DFT results

Al₂Se₅ (C2/m), -2% uniaxial strain along [010] | r²SCAN+D3(BJ) | longest Se–neighbour distance in the first coordination sphere: 2.658 Å | mean ε_trans: 0.511 %